Co<sub>11</sub>Ni<sub>4</sub> (P4<sub>2</sub>/mnm, no. 136) by DFT (r2SCAN) => energy above the hull (EAH) 84 meV atom⁻¹, cohesive energy of the solid 4.64 eV per atom, density of states at the Fermi energy 0.85 per eV per atom, γ<sub>band</sub> 30.0 mJ/(mol K²), density ρ 9.03 g cm⁻³
Ca2RuN3 (Cmce) by DFT (r2SCAN) => energy above the hull (EAH) 109 meV atom⁻¹, cohesive energy of the solid 4.71 eV per atom, density of states at the Fermi energy 0.44 per eV per atom, γ<sub>band</sub> 6.24 mJ/(mol K²), density ρ 4.26 g cm⁻³
Mg6Rh2Pd (P-3m1) by DFT (r2SCAN) => energy above the hull (EAH) 26 meV atom⁻¹, cohesive energy of the solid 3.24 eV per atom, density of states at the Fermi energy 0.24 per eV per atom, γ<sub>band</sub> 5.13 mJ/(mol K²), density ρ 5.05 g cm⁻³
MgYPt2 (Fm-3m) by DFT-PBEsol => lowest optical-branch frequency at the BZ center (negative for an imaginary mode) 70.96 cm^-1, average linear CTE at room temperature 13.76 10⁻⁶/K, mean Gruneisen parameter ⟨γ⟩ (300 K) 2.281, heat capacity at constant pressure (300 K) 99.64 J/(mol K), S_298.15 171.44 J/(mol K)
V<sub>3</sub>C<sub>2</sub> (Cmcm, no. 63) by DFT (r2SCAN) => energy above the hull (EAH) 27 meV atom⁻¹, cohesive energy of the solid 6.44 eV per atom, density of states at the Fermi energy 0.45 per eV per atom, γ<sub>band</sub> 5.30 mJ/(mol K²), density ρ 6.06 g cm⁻³
Hg<sub>2</sub>As<sub>3</sub>Br (C2/c, no. 15) by r²SCAN+rVV10 => heat capacity at constant volume (50 K) 74.4 J/(mol K), heat capacity at constant volume (100 K) 111.6 J/(mol K), heat capacity at constant volume (200 K) 136.8 J/(mol K), heat capacity at constant volume (298 K) 143.4 J/(mol K), heat capacity at constant volume (600 K) 148.2 J/(mol K), heat capacity at constant volume (1000 K) 148.8 J/(mol K)
Sr4Rh7P6 (Im-3m) by DFT (r2SCAN) => energy above the hull (EAH) 238 meV atom⁻¹, cohesive energy of the solid 4.71 eV per atom, density of states at the Fermi energy 0.26 per eV per atom, γ<sub>band</sub> 10.5 mJ/(mol K²), density ρ 6.91 g cm⁻³
PtNi<sub>4</sub> (I4/m, no. 87) by PBEsol+DMFT => Sommerfeld constant 71.95 mJ/(mol K²)
KSmS<sub>2</sub> (R-3m, no. 166) by r²SCAN+rVV10 => vib. entropy (50 K) 13.2 J/(mol K), vib. entropy (100 K) 44.4 J/(mol K), vib. entropy (200 K) 97.2 J/(mol K), vib. entropy (298 K) 133.6 J/(mol K), vib. entropy (600 K) 200.8 J/(mol K), vib. entropy (1000 K) 251.6 J/(mol K)
Zr2MoRu5B2 (P4/mbm) by DFT (r2SCAN) => energy above the hull (EAH) 0.0 meV atom⁻¹, cohesive energy of the solid 6.69 eV per atom, density of states at the Fermi energy 0.29 per eV per atom, γ<sub>band</sub> 6.8 mJ/(mol K²), density ρ 9.83 g cm⁻³
TiSi (titanium monosilicide) (Cmmm, no. 65), (100)-oriented surface, 5.4 Å film by PBEsol+DMFT => Sommerfeld constant 5.056 mJ/(mol K²)
Ca<sub>4</sub>AuIn (C2/c, no. 15) by DFT (r2SCAN) => energy above the hull (EAH) 77 meV atom⁻¹, cohesive energy of the solid 2.86 eV per atom, density of states at the Fermi energy 0.70 per eV per atom, γ<sub>band</sub> 9.96 mJ/(mol K²), density ρ 3.97 g cm⁻³, energy of formation including the spin-orbit interaction -0.509 eV per atom
Ca<sub>3</sub>Pt<sub>4</sub>In<sub>7</sub> (C2/m, no. 12) by DFT (r2SCAN) => energy above the hull (EAH) 49 meV atom⁻¹, cohesive energy of the solid 4.02 eV per atom, density of states at the Fermi energy 0.38 per eV per atom, γ<sub>band</sub> 12.7 mJ/(mol K²), density ρ 9.02 g cm⁻³, energy of formation including the spin-orbit interaction -0.735 eV per atom
zinc rhodate spinel (ZnRh2O4) by DFT (r2SCAN) => heat capacity at constant volume (50 K) 13.3 J/(mol K), heat capacity at constant volume (100 K) 43.4 J/(mol K), heat capacity at constant volume (200 K) 97.3 J/(mol K), heat capacity at constant volume (298 K) 128.8 J/(mol K), heat capacity at constant volume (600 K) 161.0 J/(mol K), heat capacity at constant volume (1000 K) 169.4 J/(mol K)
Mg4Ta2Pd3Ir3 (P4/mmm) by PBEsol+DMFT => Sommerfeld constant 18.42 mJ/(mol K²)
NdCuSn (P63mc) by DFT (r2SCAN) (remark: 4f levels left out) => energy above the hull (EAH) 0.0 meV atom⁻¹, density of states at the Fermi energy 0.14 per eV per atom, γ<sub>band</sub> 1.02 mJ/(mol K²), density ρ 7.78 g cm⁻³, energy of formation including the spin-orbit interaction -0.654 eV per atom
SrCaAgAu (Amm2) by DFT (r2SCAN) => energy above the hull (EAH) 23 meV atom⁻¹, cohesive energy of the solid 3.10 eV per atom, density of states at the Fermi energy 0.61 per eV per atom, γ<sub>band</sub> 5.76 mJ/(mol K²), density ρ 6.37 g cm⁻³, energy of formation including the spin-orbit interaction -0.558 eV per atom
Y<sub>3</sub>Mg<sub>3</sub>Rh<sub>2</sub>Ag (P-62m, no. 189) by DFT (r2SCAN) => energy above the hull (EAH) 17 meV atom⁻¹, cohesive energy of the solid 3.99 eV per atom, density of states at the Fermi energy 0.65 per eV per atom, γ<sub>band</sub> 13.86 mJ/(mol K²), density ρ 5.63 g cm⁻³
Ca2Pd12P7 (P-3) by DFT (r2SCAN) => energy above the hull (EAH) 25 meV atom⁻¹, cohesive energy of the solid 4.36 eV per atom, density of states at the Fermi energy 0.53 per eV per atom, γ<sub>band</sub> 26.5 mJ/(mol K²), density ρ 7.98 g cm⁻³
Ti<sub>2</sub>Ru<sub>3</sub>Al (P4/mmm, no. 123) by PBEsol+DMFT => Sommerfeld constant 6.024 mJ/(mol K²)
AgAl with 1 of 10 Ag atoms replaced by Cu by DFT (r2SCAN) => volume change on formation from the elements -0.399 %, enthalpy of formation from the elements -0.0166 eV/atom, energy relative to competing phases 0.029 eV/atom
Ta2Nb4Si5 (Ibam) by DFT (r2SCAN) => energy above the hull (EAH) 63 meV atom⁻¹, cohesive energy of the solid 6.51 eV per atom, density of states at the Fermi energy 0.46 per eV per atom, γ<sub>band</sub> 11.9 mJ/(mol K²), density ρ 8.42 g cm⁻³, energy of formation including the spin-orbit interaction -0.608 eV per atom
WMoN (P2/m, no. 10) by PBEsol+DMFT => Sommerfeld constant 4.548 mJ/(mol K²)
Ni<sub>2</sub>IrAu (P4/mmm, no. 123) by DFT (r2SCAN) => energy above the hull (EAH) 88 meV atom⁻¹, cohesive energy of the solid 4.89 eV per atom, density of states at the Fermi energy 0.92 per eV per atom, γ<sub>band</sub> 8.64 mJ/(mol K²), density ρ 15.81 g cm⁻³, energy of formation including the spin-orbit interaction 0.058 eV per atom